Simulation summary

Li₄SrAs₂ (R3̄m) by PBEsol => unit cell volume (hexagonal axes) 394.1 Å³, number of atoms in the cell 21
InS (Pnnm) by TPSS (remark: doubtful: it relaxed to a cell whose proportions differ from the given one's by over 8%) => unit cell volume (8 atoms) 190.5 Å³
Mo2Co3Cu (R-3m) by r²SCAN (remark: doubtful: the cells may be in different spin or electronic states, so their differences needn't come from the stated change) => cell volume (hexagonal axes, 18 atoms) 224.6 Å³
BiScS₃ (R3c) by r2SCAN+rVV10 => unit cell volume (hexagonal axes, 30 atoms) 710.1 Å³
TlGaO₂(OH)₂ (Pmn2₁) by HSE06+D3 => unit-cell volume 148.3 Å³, number of atoms in the cell 16, volume per atom 9.270 Å³
Pt₈Ge (I4/mmm) by r²SCAN => volume of the unit cell 273.8 Å³, number of atoms in the cell 18
Ti₂SnN (R3̄m) by r²SCAN => volume of the conventional unit cell (hexagonal axes, Z = 3) 176.1 Å³
CdCrS₂ (R3m) by PBEsol => unit cell volume (hexagonal axes, Z = 3) 266.0 Å³
MnCdB₄H₁₆ (Cmm2) by PET-OMat-S (machine-learned potential) => volume of the unit cell (44 atoms) 410.6 Å³
TlAlPo₂ (I4/mcm) by r²SCAN => volume of the unit cell (Z = 4) 543.8 Å³
BaGdSb (I4/mmm) by r²SCAN => volume of the unit cell (12 atoms) 440.8 Å³
Ti₂MoCN₂ (Imm2) by PET-OMAD-S (machine-learned potential) => conventional cell volume (Z = 2) 115.8 Å³